Ga$_2$LaO$_6$Y (No. 26) by r2SCAN => V$_{zz}$ at the La nucleus -12.1 ×10²¹ V/m², EFG asymmetry parameter η at the La site 0.74, La quadrupolar coupling magnitude 60.3 MHz, highest nuclear quadrupole resonance frequency of lanthanum 12.2 MHz, V$_{zz}$ at the Y nucleus -6.46 ×10²¹ V/m², EFG asymmetry parameter η at the Y site 0.13
Cd$_2$O$_3$Rb$_2$ (No. 14) by DD-r²SCANH with spin-orbit coupling => calculated VBM–CBM gap 2.8 eV
CuHfScZn (No. 99) by r2SCAN => V/N 17 Å³ per atom
CdTe$_2$Zn (No. 156) by r²SCAN+rVV10 with HSE06 band edges => Fermi-level limit for hole doping measured upward from the top of the valence band -0.51 eV, depth of the n-type pinning level below E$_C$ 0.05 eV